chalcopyrite GaAlP2, O dopant on a P site (OP)
functional: r2SCAN with HSE06 band edges
unpaired electron number in the q = +1 state: 0.00
unpaired electron number in the q = 0 state: 1
unpaired electron number in the q = -1 state: 0.00

Ga2TiO5 (C2/c)
functional: DFT (r2SCAN)
calculated E_gap: 2.82 eV